DFT results

At the DFT-PBEsol level, KRuS3 [R-3m] shows a unit cell volume (hexagonal axes) of 664.0 Å³ and a number of atoms in the cell of 30.
At the r2SCAN+rVV10 level, Ba4US6 [R-3c] shows a unit cell volume (hexagonal axes) of 1960 Å³, a number of atoms in the cell of 66 and a volume per atom of 29.69 Å³.